DFT results

r2SCAN+rVV10 predicts that Ho₂Te₅O₁₃ [P-1] (remark: 4f levels left out) has a calculated least direct gap of 3.49 eV, a calculated band gap with spin-orbit coupling of 3.33 eV and a calculated least direct gap with spin-orbit coupling of 3.45 eV. r2SCAN gives WAl₃ [C2/m] a plasma frequency of 0.75 eV, a rms Fermi velocity of 2.99 ×10⁵ m/s, a resistivity times mean free path of 308 ×10⁻¹⁶ Ω m², a lowest plasma frequency of 0.60 eV, a highest plasma frequency of 0.92 eV and a resistivity times mean free path along best axis of 234 ×10⁻¹⁶ Ω m².